{"formula": "CrO2F2", "sg": "P21/c", "xc": "hybrid DFT (HSE06)", "theoretical E_g [eV]": 4.2}
{"formula": "CuAlTeS", "sg": "Cc", "xc": "B3LYP", "theoretical E_g [eV]": 2.7}
{"formula": "SrAuIn2Ge (strontium gold indium germanide)", "sg": "I4mm", "xc": "HSE03", "theoretical E_g [eV]": 0.0}
{"formula": "Ti-W compound Ti3W", "sg": "Pm-3n", "xc": "HSEsol+SOC", "theoretical E_g [eV]": 0.0}
{"formula": "Rh-Ni compound Rh5Ni", "sg": "P4/mmm", "xc": "AM05", "theoretical E_g [eV]": 0.0}
{"formula": "Mn-Pd-In compound MnPd14In", "sg": "P4/mmm", "xc": "DFT (r2SCAN)", "theoretical E_g [eV]": 0.0}
{"formula": "Ag-Cu-In compound Ag2CuIn2", "sg": "I4/mmm", "xc": "hybrid DFT (HSE06)", "theoretical E_g [eV]": 0.0}
{"formula": "D022 TaNi3", "case": "(001) biaxial strain, ε_∥ = -3.6%, ε_⊥ = 0", "xc": "hybrid DFT (HSE06)", "theoretical E_g [eV]": 0.0}
{"formula": "HfPd6Zn", "sg": "P4/mmm", "case": "+0.75% biaxial strain in the (001) plane", "xc": "r2SCAN+D3(BJ)-ATM", "theoretical E_g [eV]": 0.0}
{"formula": "Gd0.75Lu0.25TaO4", "sg": "P2/c", "case": "statistically disordered mixed crystal", "xc": "hybrid DFT (HSE06)", "theoretical E_g [eV]": 5.7}
{"formula": "C17H17ClN2O", "sg": "P-1", "xc": "r2SCAN+rVV10", "theoretical E_g [eV]": 2.9}
{"formula": "Ag-Co-Al compound Ag2CoAl3", "sg": "P4/mmm", "case": "in the unit cell of Ir2CoAl3", "xc": "DFT (r2SCAN)", "theoretical E_g [eV]": 0.0}
{"formula": "NbNi9Sb2", "sg": "P4/mmm", "xc": "DFT (r2SCAN)", "theoretical E_g [eV]": 0.0}
{"formula": "Sc-Zn compound Sc2Zn", "sg": "Pnma", "xc": "DFT (r2SCAN)", "theoretical E_g [eV]": 0.0}
{"formula": "Li4Au2CdGe (lithium gold cadmium germanide)", "sg": "P-4m2", "xc": "hybrid DFT (HSE06)", "theoretical E_g [eV]": 0.0}
{"formula": "Y4Se3S2", "sg": "C2/m", "xc": "hybrid DFT (HSE06)", "theoretical E_g [eV]": 0.0}
{"formula": "Ca4Zr3PbO12 (calcium zirconium lead oxide)", "sg": "Im-3m", "xc": "evGW0@PBEsol", "theoretical E_g [eV]": 4.2}
{"formula": "RbAuBr2Cl2", "sg": "C2/c", "xc": "r2SCAN+rVV10", "theoretical E_g [eV]": 1.6}
{"formula": "SrLuSi4N7", "sg": "P6_3mc", "xc": "hybrid DFT (HSE06)", "theoretical E_g [eV]": 4.3}
{"formula": "BeZn3O4 (beryllium zinc oxide)", "sg": "I-42m", "case": "pressurized to 2.5 GPa", "xc": "hybrid DFT (HSE06)", "theoretical E_g [eV]": 3.4}
{"formula": "Sr2UF8 (strontium uranium fluoride)", "sg": "C2/m", "xc": "hybrid DFT (HSE06)", "theoretical E_g [eV]": 3.7}
{"formula": "BiGaCrO6 (bismuth gallium chromium oxide)", "sg": "P4_2nm", "xc": "DFT (r2SCAN)", "theoretical E_g [eV]": 0.6}
{"formula": "Na2BaHgF8 (sodium barium mercury fluoride)", "sg": "P2/m", "xc": "DFT (r2SCAN)", "theoretical E_g [eV]": 0.1}
{"formula": "MoAgNi2", "sg": "Pmm2", "case": "on the lattice of MoRuNi2", "xc": "BLYP", "theoretical E_g [eV]": 0.0}
{"formula": "R-phase NiTi", "sg": "P-3", "case": "(0001) biaxial strain, ε_∥ = +2%, ε_⊥ = 0", "measured": "unstrained NiTi (austenite, Pm-3m): band gap = 0 eV (metallic, no gap)", "xc": "DFT (r2SCAN)", "theoretical E_g [eV]": 0.0}
{"formula": "Tl3BiSc2Se6 (thallium bismuth scandium selenide)", "sg": "C2/m", "xc": "hybrid DFT (HSE06)", "theoretical E_g [eV]": 0.8}
{"formula": "beta-SrGeP2O8", "xc": "RS-DDH", "theoretical E_g [eV]": 8.2}
{"formula": "Pb2MgSeTe2", "sg": "I4/mmm", "xc": "DFT-LDA", "theoretical E_g [eV]": 0.2}
{"formula": "CuSc0.233Ga0.767O2", "sg": "R-3m", "case": "random alloy", "xc": "hybrid DFT (HSE06)", "theoretical E_g [eV]": 2.7}
{"formula": "Ca-Ag-Sn compound Ca3Ag4Sn2", "sg": "C2/m", "xc": "DFT (r2SCAN)", "theoretical E_g [eV]": 0.0}
{"formula": "In3Ga2P2Bi3", "sg": "C2", "xc": "DFT (PBEsol)", "theoretical E_g [eV]": 0.0}
{"formula": "V-Cr-Ru-Al compound VCrRuAl", "sg": "F-43m", "xc": "hybrid DFT (HSE06)", "theoretical E_g [eV]": 0.0}